hybrid DFT (HSE06) gives CrMnO4 (P21/c, No. 14) a conventional cell volume of 110.4 Å³ and a number of formula units Z of 2.
MS2 gives Lu6MgPt7 (R-3) a conventional cell volume (hexagonal axes, 42 atoms) of 798.0 Å³.